TaWN (space group P4/nmm) by MACE-MPA-0 (machine-learned potential) → C44 89.82 GPa, νH 0.359, longitudinal acoustic velocity (polycrystalline average) 5.149 km/s, shear sound speed (polycrystalline) 2.415 km/s, elastic-constant Debye temperature TD 349.8 K
PtZnGa (space group P-62m) by PET-OMat-S (machine-learned potential) → C44 47.74 GPa, νH 0.381, longitudinal acoustic velocity (polycrystalline average) 3.707 km/s, shear sound speed (polycrystalline) 1.623 km/s, elastic-constant Debye temperature TD 217.8 K
Pb2CdSn2S5 (space group R-3m) by PET-OMat-S (machine-learned potential) → C44 14.07 GPa, νH 0.424, longitudinal acoustic velocity (polycrystalline average) 3.302 km/s, shear sound speed (polycrystalline) 1.201 km/s, elastic-constant Debye temperature TD 139.0 K
Hf5Ru4In (space group P4/mmm) by PET-OMat-S (machine-learned potential) → C44 57.60 GPa, νH 0.302, longitudinal acoustic velocity (polycrystalline average) 4.218 km/s, shear sound speed (polycrystalline) 2.247 km/s, elastic-constant Debye temperature TD 284.2 K
Pb4Sn2SeTe5 (space group P3m1) by MACE-MPA-0 (machine-learned potential) → C44 26.09 GPa, νH 0.279, longitudinal acoustic velocity (polycrystalline average) 2.894 km/s, shear sound speed (polycrystalline) 1.603 km/s, elastic-constant Debye temperature TD 164.6 K
RaPbSe2 (space group R-3m) by PET-MAD-S 1.6 (machine-learned potential) → C44 29.62 GPa, νH 0.270, longitudinal acoustic velocity (polycrystalline average) 3.154 km/s, shear sound speed (polycrystalline) 1.770 km/s, elastic-constant Debye temperature TD 179.6 K
Fe2CoNi (space group P4/mmm), lattice fixed to that of Fe2NiPt by EAM (force field) → C44 78.65 GPa, νH 0.356
InSc7N8 (space group R-3m) by SevenNet-0 (machine-learned potential) → C44 84.15 GPa, νH 0.275, longitudinal acoustic velocity (polycrystalline average) 7.842 km/s, shear sound speed (polycrystalline) 4.371 km/s, elastic-constant Debye temperature TD 639.4 K